Computed values

Calculations on spinel magnesium indium selenide with HSE06 yield a unit cell volume (56 atoms) of 1449 Å³. With PBEsol+D3(BJ), we obtain for rhombohedral HgZnSeS (R3m) a cell volume V (hexagonal axes) of 277.5 Å³ and a number of formula units Z of 3.